Q: What does PBE give for tetragonal Nb2RuN3 [I4/mmm]?
A: The unit-cell volume is 128.3 Å³, the number of atoms in the cell is 12 and the volume per atom is 10.69 Å³.

Q: What does PET-MAD-S 1.6+D3(BJ) (machine-learned potential) give for In2PSb [R3m]?
A: The unit-cell volume (hexagonal axes) is 710.8 Å³ and the number of formula units Z is 6.

Task: estimate the PBEsol result for Np3Tl [Pm-3m].
Answer: unit-cell volume 92.49 Å³ and number of atoms in the cell 4

Q: What does r2SCAN give for orthorhombic Ga6Ru5Co [Immm]?
A: The unit-cell volume is 318.7 Å³ and the number of formula units Z is 2.

Q: What does r2SCAN give for Na2Li2TiS2O2 [C2/m]?
A: The unit-cell volume is 248.0 Å³ and the number of atoms in the cell is 18.

Task: estimate the r2SCAN result for monoclinic AgNi2S4 [P2/m].
Answer: unit-cell volume (Z = 2) 238.8 Å³

Q: What does r2SCAN+D3(BJ) give for orthorhombic Pt4Se3SO16 [Imm2]?
A: The unit-cell volume (Z = 2) is 563.5 Å³ and the volume per atom is 11.74 Å³.

Q: What does r2SCAN+rVV10 give for tetragonal Rb5I4Br [I4/mmm]?
A: The unit-cell volume is 941.8 Å³ and the number of formula units Z is 2.

Task: estimate the SevenNet-0 (machine-learned potential) result for Heusler FeCo2Ge [Fm-3m].
Answer: unit-cell volume 188.5 Å³ and number of formula units Z 4

Q: What does vdW-DF3-opt2 give for monoclinic Nb5TiN3 [Cm]?
A: The unit-cell volume is 236.7 Å³ and the number of atoms in the cell is 18.

Q: What does rev-vdW-DF2 give for orthorhombic BiCuTeCl2 [Cmcm]?
A: The unit-cell volume is 512.8 Å³ and the number of formula units Z is 4.

Task: estimate the r2SCAN result for Ti2CN4 [P-3m1].
Answer: unit-cell volume 73.66 Å³ and number of formula units Z 1

Task: estimate the r2SCAN result for trigonal AgRh2Sr6 [P-31m].
Answer: unit-cell volume (9 atoms) 350.2 Å³

Q: What does r2SCAN give for tetragonal PuNaK2F8 [I4/mmm]?
A: The unit-cell volume (Z = 2) is 371.8 Å³.

Task: estimate the PBEsol result for stannite-type InMn2CuSe4 [I-42m].
Answer: unit-cell volume (Z = 2) 375.3 Å³

Q: What does r2SCAN+D3(BJ) give for In2SSeTe [Pm]?
A: The unit-cell volume (10 atoms) is 287.3 Å³.

Q: What does r2SCAN give for orthorhombic Ag2ClBr [Fmm2]?
A: The unit-cell volume (32 atoms) is 1005 Å³ and the volume per atom is 31.41 Å³.

Q: What does PET-OMAD-S (machine-learned potential) give for monoclinic SnPbTeSe [P21/m]?
A: The unit-cell volume is 238.0 Å³, the number of atoms in the cell is 8 and the volume per atom is 29.74 Å³.

Q: What does rev-vdW-DF2 give for PdSe2 [Pbca] (remark: doubtful: the cell's symmetry or starting geometry may have kept it from a lower structure)?
A: The unit-cell volume is 241.4 Å³ and the number of atoms in the cell is 12.

Q: What does PET-MAD-S 1.6 (machine-learned potential) give for tetragonal GaNbY [P4/nmm]?
A: The unit-cell volume (Z = 2) is 132.9 Å³.

Task: estimate the r2SCAN result for Cu2ZnI4 [I-4].
Answer: unit-cell volume 437.2 Å³ and number of atoms in the cell 14

Task: estimate the r2SCAN result for orthorhombic Al3CuNiCo [Amm2].
Answer: unit-cell volume (Z = 2) 147.7 Å³

Q: What does HSE06 give for rhombohedral Sn7Si [R3m]?
A: The unit-cell volume (hexagonal axes) is 794.8 Å³ and the number of formula units Z is 3.

Q: What does r2SCAN give for Sc3TeS [P21/m]?
A: The unit-cell volume is 212.2 Å³, the number of atoms in the cell is 10 and the volume per atom is 21.22 Å³.

Q: What does rev-vdW-DF2 give for CdI2-type hafnium ditelluride?
A: The unit-cell volume (3 atoms) is 89.70 Å³.

Q: What does r2SCAN give for Nb3Mo2WB6 [C2]?
A: The unit-cell volume is 259.8 Å³ and the number of formula units Z is 2.

Q: What does CHGNet 0.3.0 (machine-learned potential) give for tetragonal InCd2SbO2 [I4/mmm] (remark: doubtful: it relaxed to a cell whose proportions differ from the given one's by over 8%)?
A: The unit-cell volume is 251.2 Å³ and the number of atoms in the cell is 12.

Task: estimate the r2SCAN result for SnGe [R-3m].
Answer: unit-cell volume (hexagonal axes, 12 atoms) 349.7 Å³

Task: estimate the r2SCAN result for tetragonal Ag2ZrHf [P4mm].
Answer: unit-cell volume 78.60 Å³ and number of formula units Z 1

Q: What does PBE give for AuCu3-type Pt3Y?
A: The unit-cell volume is 69.86 Å³, the number of atoms in the cell is 4 and the volume per atom is 17.46 Å³.

Q: What does WC give for tetragonal AlCu2Ir [I4/mmm]?
A: The unit-cell volume (8 atoms) is 102.4 Å³.

Q: What does PBEsol give for monoclinic TiZr2Zn3N6 [C2/m]?
A: The unit-cell volume (24 atoms) is 262.6 Å³.